Simulation summary

[r2SCAN] tetragonal LaPaN2Te (I4mm): isochoric heat capacity (50 K) = 36.0 J/(mol K), isochoric heat capacity (100 K) = 64.0 J/(mol K), isochoric heat capacity (200 K) = 93.0 J/(mol K), isochoric heat capacity (298 K) = 106.5 J/(mol K), isochoric heat capacity (600 K) = 119.5 J/(mol K), isochoric heat capacity (1000 K) = 122.5 J/(mol K)
[r2SCAN+rVV10] tetragonal HgZnTe2 (P-4m2): isochoric heat capacity (50 K) = 51.6 J/(mol K), isochoric heat capacity (100 K) = 80.0 J/(mol K), isochoric heat capacity (200 K) = 94.0 J/(mol K), isochoric heat capacity (298 K) = 97.2 J/(mol K), isochoric heat capacity (600 K) = 99.2 J/(mol K), isochoric heat capacity (1000 K) = 99.6 J/(mol K)